Computed values

BaSrPb₂O₆ (Pmn2₁, No. 31) by HSE06 hybrid DFT → calculated E_g 1.04 eV